First-principles data

B<sub>2</sub>HfPbSe<sub>6</sub> (space group R-3, no. 148) by MS-B86bl → conventional cell volume (hexagonal axes) 776.3 Å³, number of atoms in the cell 30
CrN<sub>3</sub>NbTi (space group P3m1, no. 156) by DFT-PBE → conventional cell volume (12 atoms) 116.9 Å³, volume per atom 9.739 Å³
Cu<sub>2</sub>FeSSe<sub>2</sub> (space group P3m1, no. 156) by DFT-PBEsol → conventional cell volume 210.4 Å³, number of atoms in the cell 12, volume per atom 17.54 Å³
FeCl<sub>2</sub>·2H<sub>2</sub>O (space group Immm, no. 71) by HSE06+D3 → conventional cell volume 211.5 Å³, number of atoms in the cell 18
BaGe<sub>2</sub>PdSi (space group I4mm, no. 107) by PET-OMat-S (machine-learned potential) → conventional cell volume (10 atoms) 215.7 Å³, volume per atom 21.57 Å³
CoRuS<sub>4</sub> (space group P2<sub>1</sub>/c, no. 14) by DFT (r2SCAN) → conventional cell volume 174.8 Å³, number of formula units Z 2
TaPd3 (space group Pmmn) by PET-OMAD-S (machine-learned potential) → conventional cell volume 119.6 Å³, number of formula units Z 2
Bi<sub>2</sub>Sb<sub>2</sub>Te<sub>3</sub> (space group R-3m, no. 166) by r2SCAN+rVV10 → conventional cell volume (hexagonal axes) 701.2 Å³, number of atoms in the cell 21, volume per atom 33.39 Å³
Tl2Cd3ZnO4(BO3)2 (space group Pbam) by DFT (r2SCAN) → conventional cell volume 444.2 Å³, number of formula units Z 2, volume per atom 12.34 Å³
IrLi<sub>4</sub>O<sub>4</sub> (space group I4/m, no. 87) by SevenNet-l3i5 (machine-learned potential) (remark: not the ground state) → conventional cell volume 196.5 Å³, number of formula units Z 2
BeClF (space group Pna2<sub>1</sub>, no. 33) by DFT (r2SCAN) → conventional cell volume (12 atoms) 205.7 Å³
KAgTlAlS4 (space group I-4) by DFT-PBEsol → conventional cell volume 410.1 Å³, number of atoms in the cell 16